FO$_3$SnV [No. 15] by r2SCAN+rVV10 → largest atomic magnetic moment 0.79 μ_B, saturation magnetic polarisation J$_s$ 0.00 T, energy gain of the FM state over the most stable alternative spin configuration -1 meV per magnetic atom
AuO$_2$Ru [No. 12] by DFT-r2SCAN → largest atomic magnetic moment 0.97 μ_B, saturation magnetic polarisation J$_s$ 0.01 T, absolute value of the spin polarization at E$_F$ 1 %